Computed values

NiGa2S4 (P-3m1), at 600 K by r2SCAN+rVV10 -> κL,a 12 W m-1 K-1, b-axis lattice thermal conductivity 12 W m-1 K-1, lattice thermal conductivity κl in the c direction 1.4 W m-1 K-1
tetragonal Ag2FeGeS4 (I-4), at 300 K by DFT-r2SCAN -> κ_lat 0.89 W m-1 K-1, lattice thermal conductivity κl in the absence of isotopic disorder 0.89 W m-1 K-1, lattice thermal conductivity at a grain size of 100 nm 0.71 W m-1 K-1, lattice thermal diffusivity 0.50 mm²/s, volumetric specific heat at constant volume 1.77 MJ/(m³ K), heat-capacity-weighted anharmonic phonon linewidth as a percentage of frequency 4.2
tetragonal CoO6SbZr (P42nm), at 300 K by r2SCAN+U -> κL,a 8.0 W m-1 K-1, b-axis lattice thermal conductivity 8.0 W m-1 K-1, lattice thermal conductivity κl in the c direction 8.4 W m-1 K-1
monoclinic Ag2Cr2MnS6 (C2/m), at 600 K by DFT-r2SCAN -> κL,a 3.3 W m-1 K-1, b-axis lattice thermal conductivity 3.2 W m-1 K-1, lattice thermal conductivity κl in the c direction 1.8 W m-1 K-1
PbFe3(PO4)(SO4)(OH)6 (R3m), at 300 K by r2SCAN+U -> κ_lat 1.1 W m-1 K-1, lattice thermal conductivity κl in the absence of isotopic disorder 1.1 W m-1 K-1, lattice thermal conductivity at a grain size of 100 nm 1.0 W m-1 K-1, lattice thermal diffusivity 0.43 mm²/s, volumetric specific heat at constant volume 2.47 MJ/(m³ K)
trigonal SZn (P3m1), at 300 K by DFT-r2SCAN -> κL,a 32 W m-1 K-1, b-axis lattice thermal conductivity 32 W m-1 K-1, lattice thermal conductivity κl in the c direction 25 W m-1 K-1; vs expt.: SZn (phase not stated): thermal conductivity = 27 W/(m K) (grade SZn(m)); SZn (wurtzite, P63mc): thermal conductivity = 27 W/(m K) (in the basal plane)
rhombohedral Gd2O3 (R-3c), at 600 K by DFT-r2SCAN -> κL,a 5.0 W m-1 K-1, b-axis lattice thermal conductivity 5.0 W m-1 K-1, lattice thermal conductivity κl in the c direction 4.2 W m-1 K-1
hexagonal LaO19Ta7 (P-6c2), at 300 K by DFT-r2SCAN -> κL,a 1.2 W m-1 K-1, b-axis lattice thermal conductivity 1.2 W m-1 K-1, lattice thermal conductivity κl in the c direction 3.0 W m-1 K-1
monoclinic BaNiNpO6 (C2), at 600 K by r2SCAN+U -> κ_lat 1.6 W m-1 K-1, lattice thermal conductivity κl in the absence of isotopic disorder 1.6 W m-1 K-1, lattice thermal conductivity at a grain size of 100 nm 1.4 W m-1 K-1, lattice thermal diffusivity 0.64 mm²/s, volumetric specific heat at constant volume 2.50 MJ/(m³ K), heat-capacity-weighted anharmonic phonon linewidth as a percentage of frequency 6.1
tetragonal Cu6S8TaV (P-4m2), at 600 K by DFT-r2SCAN -> κ_lat 2.5 W m-1 K-1, lattice thermal conductivity κl in the absence of isotopic disorder 2.5 W m-1 K-1, lattice thermal conductivity at a grain size of 100 nm 1.5 W m-1 K-1, lattice thermal diffusivity 1.2 mm²/s, volumetric specific heat at constant volume 2.00 MJ/(m³ K), heat-capacity-weighted anharmonic phonon linewidth as a percentage of frequency 5.5
monoclinic F8Ni2Sr (C2), at 600 K by r2SCAN+U -> κ_lat 1.3 W m-1 K-1, lattice thermal conductivity κl in the absence of isotopic disorder 1.3 W m-1 K-1, lattice thermal conductivity at a grain size of 100 nm 1.2 W m-1 K-1, lattice thermal diffusivity 0.42 mm²/s, volumetric specific heat at constant volume 3.07 MJ/(m³ K), heat-capacity-weighted anharmonic phonon linewidth as a percentage of frequency 7.5
GaCr3VTe8 (R3m), at 300 K by r2SCAN+rVV10 (remark: metallic, and in good metals electrons carry most of the heat; the lattice part leaves out scattering by electrons, so may be too high) -> κ_lat 1.4 W m-1 K-1, lattice thermal conductivity κl in the absence of isotopic disorder 1.4 W m-1 K-1, lattice thermal conductivity at a grain size of 100 nm 0.97 W m-1 K-1, lattice thermal diffusivity 0.92 mm²/s, volumetric specific heat at constant volume 1.48 MJ/(m³ K), heat-capacity-weighted anharmonic phonon linewidth as a percentage of frequency 1.8
ferrobustamite (Ca5FeO18Si6), at 300 K by r2SCAN+U -> κL,a 4.3 W m-1 K-1, b-axis lattice thermal conductivity 2.9 W m-1 K-1, lattice thermal conductivity κl in the c direction 3.1 W m-1 K-1
monoclinic As2Zn (P21/c), at 300 K by DFT-r2SCAN -> κL,a 9.6 W m-1 K-1, b-axis lattice thermal conductivity 9.4 W m-1 K-1, lattice thermal conductivity κl in the c direction 12 W m-1 K-1
InGaVF6 (P312), at 300 K by r2SCAN+U -> κ_lat 1.0 W m-1 K-1, lattice thermal conductivity κl in the absence of isotopic disorder 1.0 W m-1 K-1, lattice thermal conductivity at a grain size of 100 nm 0.99 W m-1 K-1, lattice thermal diffusivity 0.48 mm²/s, volumetric specific heat at constant volume 2.17 MJ/(m³ K), heat-capacity-weighted anharmonic phonon linewidth as a percentage of frequency 4.8
monoclinic GeSe3Si (C2/m), at 600 K by r2SCAN+rVV10 -> κ_lat 2.2 W m-1 K-1, lattice thermal conductivity κl in the absence of isotopic disorder 2.3 W m-1 K-1, lattice thermal conductivity at a grain size of 100 nm 1.9 W m-1 K-1, lattice thermal diffusivity 1.4 mm²/s, volumetric specific heat at constant volume 1.61 MJ/(m³ K), heat-capacity-weighted anharmonic phonon linewidth as a percentage of frequency 2.6
tetragonal Ba2BiOSbSr2 (I4mm), at 300 K by r2SCAN+rVV10 -> κ_lat 1.6 W m-1 K-1, lattice thermal conductivity κl in the absence of isotopic disorder 1.6 W m-1 K-1, lattice thermal conductivity at a grain size of 100 nm 1.1 W m-1 K-1, lattice thermal diffusivity 1.3 mm²/s, volumetric specific heat at constant volume 1.20 MJ/(m³ K), heat-capacity-weighted anharmonic phonon linewidth as a percentage of frequency 5.5
tetragonal AgHg2InTe4 (I-42m), at 300 K by r2SCAN+rVV10 -> κ_lat 0.64 W m-1 K-1, lattice thermal conductivity κl in the absence of isotopic disorder 0.64 W m-1 K-1, lattice thermal conductivity at a grain size of 100 nm 0.49 W m-1 K-1, lattice thermal diffusivity 0.54 mm²/s, volumetric specific heat at constant volume 1.19 MJ/(m³ K), heat-capacity-weighted anharmonic phonon linewidth as a percentage of frequency 5.7
triclinic CuLu2O14S2Te2 (P-1), at 300 K by DFT-r2SCAN -> κ_lat 2.0 W m-1 K-1, lattice thermal conductivity κl in the absence of isotopic disorder 2.0 W m-1 K-1, lattice thermal conductivity at a grain size of 100 nm 1.5 W m-1 K-1, lattice thermal diffusivity 0.96 mm²/s, volumetric specific heat at constant volume 2.09 MJ/(m³ K), heat-capacity-weighted anharmonic phonon linewidth as a percentage of frequency 3.2
hexagonal AlCe3MgS7 (P63), at 600 K by DFT-r2SCAN -> κ_lat 1.1 W m-1 K-1, lattice thermal conductivity κl in the absence of isotopic disorder 1.1 W m-1 K-1, lattice thermal conductivity at a grain size of 100 nm 0.90 W m-1 K-1, lattice thermal diffusivity 0.60 mm²/s, volumetric specific heat at constant volume 1.78 MJ/(m³ K), heat-capacity-weighted anharmonic phonon linewidth as a percentage of frequency 4.7
alpha-V2O5 (Pmmn), at 300 K by r2SCAN+rVV10 -> κL,a 11 W m-1 K-1, b-axis lattice thermal conductivity 6.2 W m-1 K-1, lattice thermal conductivity κl in the c direction 3.7 W m-1 K-1; vs expt.: thermal conductivity = 4.4 W/(m K) (298 K)
orthorhombic Ga2GeO5 (Pnnm), at 600 K by DFT-r2SCAN -> κL,a 1.5 W m-1 K-1, b-axis lattice thermal conductivity 2.1 W m-1 K-1, lattice thermal conductivity κl in the c direction 2.2 W m-1 K-1
monoclinic Br2CdO2PbSr (Cm), at 300 K by DFT-r2SCAN -> κ_lat 1.3 W m-1 K-1, lattice thermal conductivity κl in the absence of isotopic disorder 1.3 W m-1 K-1, lattice thermal conductivity at a grain size of 100 nm 1.1 W m-1 K-1, lattice thermal diffusivity 0.80 mm²/s, volumetric specific heat at constant volume 1.63 MJ/(m³ K), heat-capacity-weighted anharmonic phonon linewidth as a percentage of frequency 3.1
trigonal Bi4SnTe7 (P-3m1), at 300 K by r2SCAN+rVV10 -> κ_lat 1.3 W m-1 K-1, lattice thermal conductivity κl in the absence of isotopic disorder 1.3 W m-1 K-1, lattice thermal conductivity at a grain size of 100 nm 0.99 W m-1 K-1, lattice thermal diffusivity 1.1 mm²/s, volumetric specific heat at constant volume 1.19 MJ/(m³ K), heat-capacity-weighted anharmonic phonon linewidth as a percentage of frequency 2.5